* AlTiRh$_{2}$ (Fm$\bar{3}$m): r²SCAN Bader partial charge averaged over Rh sites -1.67 e, Bader partial charge averaged over Ti sites 1.53 e, Bader partial charge averaged over Al sites 1.81 e
* OsRbCl$_{2}$F$_{6}$ (Pmmn): r2SCAN+rVV10 conduction-band effective mass along b 3.5 mₑ, electron effective mass along a 3.8 mₑ
* Ge$_{2}$TeSe$_{4}$S$_{2}$ (C2): r2SCAN+rVV10 (remark: without LO-TO splitting) highest Γ-point phonon frequency 320 cm^-1
* L10 PdFe: r²SCAN crystallographic density D$_{x}$ 9.84 g/cm^3, decomposition energy (negative if stable) 8 meV per atom, atomization energy per atom 4.50 eV per atom, total DOS at the Fermi energy 0.61 per eV per atom
* Ir$_{2}$NiCo$_{2}$ (P$\bar{1}$): r²SCAN Co 3d partial density of states at the Fermi level per eV per Co atom 0.92, Ni 3d partial density of states at the Fermi level per eV per Ni atom 0.86, Ir 5d partial density of states at the Fermi level per eV per Ir atom 0.87
* Zn$_{2}$Ni$_{4}$La$_{3}$ (C2/m): r²SCAN hyperbolic bandwidth 0.00 eV, mean interband ε″ (800–2500 nm) 44
* KDySe$_{2}$O$_{8}$ (P$\bar{3}$): r²SCAN (remark: 4f levels left out) formation energy relative to the convex hull 34 meV per atom, crystallographic density D$_{x}$ 4.00 g/cm^3
* AlCuPdRh (F$\bar{4}$3m): r²SCAN ħω_p 5.22 eV, v$_{F}$,rms 8.37 ×10⁵ m/s, figure of merit ρ$_{0λ}$ 15.1 ×10⁻¹⁶ Ω m²
* Hf$_{3}$Pb$_{4}$O$_{10}$ (I4/mmm): r²SCAN crystallographic density D$_{x}$ 10.23 g/cm^3, average nearest-neighbour interatomic distance 2.197 angstrom, cell length a 4.114 angstrom, unit cell dimension c 29.24 angstrom, mean first-shell distance ⟨R⟩ for the Pb site 2.866 angstrom
* CrFeO$_{3}$ (R3c): r2SCAN+U with independent particles and r2SCAN+U's gap, at long wavelengths Δn(ω→0) in the IPA 0.045, independent-particle refractive index in the long-wavelength limit 2.48
* monoclinic wolframite-type WCuO$_{4}$: r²SCAN (remark: not the ground state) lowest ω$_{opt}$(Γ) (< 0 if imaginary) 98.37 cm^-1
* monoclinic ZrO$_{2}$, complex formed by a F interstitial and Cl replacing O: PBE0 transition level (2+/0) above E$_{v}$ 1.84 eV, acceptor level (0/-) above E$_{v}$ 5.38 eV